Simulation summary

crystal, functional, mean CLTE (1000 K) [10⁻⁶/K], mean CLTE (1300 K) [10⁻⁶/K]
bcc tungsten, DFT (r2SCAN), 4.4, 4.5